Crystal  Symmetry  Theory  Constant-pressure heat capacity at 300 K from a machine-learning potential [J/(mol K)]
Sc4Ru7SiAs5  I4mm  a learned potential, quasi-harmonic to first order, at constant pressure, on a structure that the potential relaxed and DFT didn't  396
molybdenum phosphide (Mo2P3)  P63/mmc  a learned potential, quasi-harmonic to first order, at constant pressure, on a structure that the potential relaxed and DFT didn't  104.0
Ca2SmAlO5  P4mm  PET-OMat, quasi-harmonic to first order, at constant pressure (on a structure that the potential relaxed and DFT didn't)  185.4
intermetallic Na2TmTl5  P4/mmm  PET-OMat, quasi-harmonic to first order, at constant pressure (on a structure that the potential relaxed and DFT didn't)  206.4
samarium zinc germanide (SmZn2Ge2)  I4/mmm  a learned potential, quasi-harmonic to first order, at constant pressure, on a structure that the potential relaxed and DFT didn't  124.0
zircon-type CrO4Y  -  PET-OMat, quasi-harmonic to first order, at constant pressure (on a structure that the potential relaxed and DFT didn't)  115.8
lithium cobalt fluoride (LiCoF4)  Cmmm  PET-OMat, quasi-harmonic to first order, at constant pressure, on a structure that the potential relaxed and DFT didn't  132.6
K2LiVF6  Fm-3m  PET-OMat, quasi-harmonic to first order, at constant pressure (on a structure that the potential relaxed and DFT didn't)  239
manganese molybdenum oxide (MnMo2O7)  R-3  a learned potential, quasi-harmonic to first order, at constant pressure, on a structure that the potential relaxed and DFT didn't  187
BeB2C2  Cc  a learned potential, quasi-harmonic to first order, at constant pressure, on a structure that the potential relaxed and DFT didn't  56.0
intermetallic NbOs3  P63/mmc  PET-OMAD, quasi-harmonic to first order, at constant pressure (on a structure that the potential relaxed and DFT didn't)  97.6
yttrium sulfide (Y2S3)  R-3c  PET-OMAD, quasi-harmonic to first order, at constant pressure (on a structure that the potential relaxed and DFT didn't)  117.0